First-principles data

Calculations on monoclinic ClITe₂ [C2/m, no. 12] with HSE06+D3 yield a cell volume V of 519.0 Å³, a number of formula units Z of 4 and a volume per atom of 32.44 Å³.
With r2SCAN, we obtain for tetragonal As₂Co₂MnZr [I-42d, no. 122] a volume of the unit cell of 372.5 Å³ and a number of atoms in the cell of 24.
Calculations on InAlO3 [P21/m] with PBEsol yield a unit cell volume of 125.7 Å³, a number of formula units Z of 2 and a volume per atom of 12.57 Å³.
With PBEsol, we obtain for orthorhombic O₆PbV₂ [Pmma, no. 51] a volume of the unit cell (Z = 2) of 211.6 Å³ and a volume per atom of 11.76 Å³.
Calculations on monoclinic Al₆NbTa [C2/m, no. 12] with r2SCAN yield a unit cell volume of 501.3 Å³, a number of formula units Z of 4 and a volume per atom of 15.67 Å³.
Calculations on hexagonal S₂Sn [P-6m2, no. 187] with LDA yield a unit cell volume of 196.1 Å³ and a number of formula units Z of 3.
Calculations on tetragonal CuLaY₄ [P4/mmm, no. 123] with SG4 yield a conventional cell volume of 169.1 Å³ and a number of atoms in the cell of 6.
Calculations on tetragonal Hf₄Se₃Ta₄Te [I4mm, no. 107] with HSE06+D3(BJ) yield a unit cell volume of 462.4 Å³ and a number of formula units Z of 2.
Calculations on tetragonal At₄CdMg [I4₁/a, no. 88] with r2SCAN+D4 yield a volume of the conventional unit cell of 1062 Å³ and a number of formula units Z of 4.
Calculations on chalcopyrite As₂CdSn with PBE yield a conventional cell volume of 470.5 Å³ and a number of atoms in the cell of 16.
Calculations on tetragonal Mg₃Pb₃S₂Se₄ [P4mm, no. 99] with PET-OMat-S (machine-learned potential) yield a volume of the conventional unit cell (12 atoms) of 302.2 Å³.
With r2SCAN+U, we obtain for tetragonal Cl₄MnRb₂ [I4/mmm, no. 139] a unit cell volume (14 atoms) of 416.1 Å³.
With PBEsol, we obtain for orthorhombic Co₃MoSi₃Ti₂ [Amm2, no. 38] a cell volume of 224.5 Å³ and a number of atoms in the cell of 18.
With r2SCAN+D4, we obtain for BiSe [R3m] a conventional cell volume (hexagonal axes, Z = 15) of 894.0 Å³ and a volume per atom of 29.80 Å³.
Calculations on SnSiO4 [Cmmm] with PW91 yield a unit cell volume (12 atoms) of 122.5 Å³.
Calculations on hexagonal Ir₂Nb [P6/mmm, no. 191] with BLYP yield a cell volume of 49.10 Å³, a number of formula units Z of 1 and a volume per atom of 16.37 Å³.
With PET-MAD-S 1.6 (machine-learned potential), we obtain for monoclinic F₃N₃Re₂ [C2, no. 5] a unit cell volume (16 atoms) of 202.7 Å³.
With HSE06, we obtain for HgZn4SeTe4 [Cm] a volume of the conventional unit cell of 576.5 Å³ and a number of formula units Z of 2.
With PET-OMAD-S (machine-learned potential), we obtain for HfTiH4 [P4/mmm] (remark: doubtful: it relaxed to a cell whose proportions differ from the given one's by over 8%) a unit-cell volume of 46.59 Å³, a number of formula units Z of 1 and a volume per atom of 7.765 Å³.
With PET-MAD-S 1.6+D3(BJ) (machine-learned potential), we obtain for triclinic ordered Hf₀.₅Zr₀.₅Cl₄ [P-1, no. 2] a cell volume V of 546.0 Å³, a number of atoms in the cell of 20 and a volume per atom of 27.30 Å³.
With LDA, we obtain for trigonal Cd₂HgSe₃ [P3m1, no. 156] a volume of the conventional unit cell (Z = 1) of 164.1 Å³.
With PET-MAD-S 1.6+D3(BJ) (machine-learned potential), we obtain for monoclinic Cd₄HgS₄Se [Cm, no. 8] a volume of the conventional unit cell of 515.4 Å³ and a number of atoms in the cell of 20.
Calculations on monoclinic CoPt₃Si₄ [Pm, no. 6] with r2SCAN yield a unit-cell volume (8 atoms) of 113.0 Å³ and a volume per atom of 14.12 Å³.
Calculations on cubic LiPtY₂ [Fm-3m, no. 225] with PBEsol yield a unit-cell volume (16 atoms) of 336.5 Å³.